[PBEsol] ordered Si0.5Ge0.25Sn0.25 in I2_12_12_1, no. 24, neutral Si antisite on the Ge site (Si_Ge), 32-atom supercell: average outward relaxation of the first-neighbor shell around the defect = -0.034 Å, maximum host-atom displacement = 0.035 Å